Simulation summary

At the r2SCAN level, SrZn2GeSi (I4mm) shows a ΔH_f of -0.39 eV per atom. At the r²SCAN+U level, Ir2NiO5 (Pnnm, No. 58) shows a ΔH_f of -0.95 eV per atom. According to r²SCAN+rVV10, Zn2P2S6 (C2/m, No. 12) has a ΔH_f of -0.53 eV per atom. At the r²SCAN+U level, ZnNi2GeO5 (P63/mmc) shows a ΔH_f of -1.41 eV per atom. According to r²SCAN+U, Ti3Co2P6TeO24 (R3, No. 146) has a ΔH_f of -2.43 eV per atom. According to r2SCAN, Mn2Al (I4/mmm) has a ΔH_f of -0.19 eV per atom. At the PET-OMat-S (machine-learned potential) level, Ir3Nb (P6_3/mmc, No. 194) shows a ΔH_f of -0.61 eV per atom. According to r²SCAN+rVV10, SnBaS2 (P2_1/c, No. 14) has a ΔH_f of -1.53 eV per atom. At the r2SCAN level, TlO2H (Pmn2_1, No. 31) shows a ΔH_f of -0.89 eV per atom. According to HSE06+D3, As4Se3 (Pnma, No. 62) has a ΔH_f of -0.03 eV per atom. At the r2SCAN level, AlIn3Ba3 (C2/m, No. 12) shows a ΔH_f of -0.51 eV per atom. According to r²SCAN+rVV10, Bi2AgSe3Cl (P2_1/m, No. 11) has a ΔH_f of -0.54 eV per atom. At the r2SCAN level, Ni8P2S (C2/m) shows a ΔH_f of -0.33 eV per atom. According to HSE06, Zn2SrGe2 (P-3m1, No. 164) has a ΔH_f of -0.18 eV per atom. At the r2SCAN level, NpCa2Rb3O6 (C2/m, No. 12) shows a ΔH_f of -2.68 eV per atom. According to PBEsol, AlTl2MgCa (I-4m2, No. 119) has a ΔH_f of -0.17 eV per atom. According to PET-MAD-S 1.6 (machine-learned potential), β-Sn3N4 has a ΔH_f of 0.20 eV per atom. According to r2SCAN, Fe2PdTe4 (C2/m, No. 12) (remark: doubtful) has a ΔH_f of -0.11 eV per atom. According to r²SCAN+rVV10, AuC3NH5Cl (P2_1/m, No. 11) has a ΔH_f of -0.11 eV per atom. According to r²SCAN+U, Mn2AsPO7 (Cm, No. 8) has a ΔH_f of -2.10 eV per atom. According to r²SCAN+D3(BJ), a two-dimensional crystal of CdAt2 (R-3m, No. 166) (1-layer-thick film) has a ΔH_f of -0.72 eV per atom. At the r2SCAN level, Cu6Sr2Ge2P3 (I4/mmm, No. 139) shows a ΔH_f of -0.44 eV per atom. According to r2SCAN, CuSO4 (P-1, No. 2) has a ΔH_f of -1.20 eV per atom. Experimentally, CuSO4 (Pnma) has a formation enthalpy of -771.4 kJ/mol (298 K). At the optB88-vdW level, In2BC2 (I4/mmm, No. 139) shows a ΔH_f of 0.75 eV per atom. According to r2SCAN, Pt2Ni3 (P-1, No. 2) has a ΔH_f of -0.08 eV per atom. According to r²SCAN+D3(BJ)-ATM, ordered CdS0.2Se0.8 (I-4, No. 82) has a ΔH_f of -0.76 eV per atom. At the HSE06 level, stannite SnCoCu2S4 (remark: not the ground state) shows a ΔH_f of -0.59 eV per atom. According to PBEsol, Pb5CdS2Se4 (P1, No. 1) has a ΔH_f of -0.52 eV per atom. According to r2SCAN, GaCu2PtSc4 (R-3m, No. 166) has a ΔH_f of -0.69 eV per atom. According to r2SCAN, InZn5Pt6 (Immm, No. 71) has a ΔH_f of -0.60 eV per atom. According to r²SCAN+rVV10, Hg3SSe2 (Cc, No. 9) (remark: doubtful: it includes the strain energy of another functional's geometry) has a ΔH_f of -0.22 eV per atom. According to r²SCAN+U, Ti5Cr4SiO18 (P-1, No. 2) has a ΔH_f of -2.90 eV per atom.